Calculated properties

- Al3GaN3P in Cm: HSE06 volume of the conventional unit cell (16 atoms) 204.1 Å³
- BaAl2TiO6 in C2/c: r²SCAN volume of the conventional unit cell 561.6 Å³, number of atoms in the cell 40